Computed values

We ran PET-OMat-S+D3(BJ) (machine-learned potential) on trigonal In<sub>2</sub>S<sub>3</sub> (P-3m1, #164) and found that its unit cell volume is 111.5 Å³, its number of atoms in the cell is 5 and its volume per atom is 22.29 Å³.
We ran GGA-PBEsol on WGe2SiO8 (Cmm2) and found that its unit cell volume is 232.3 Å³ and its number of atoms in the cell is 24.